InBr (space group Fm-3m)
functional: LDA
directionally averaged hole effective mass (harmonic mean): 0.160 m0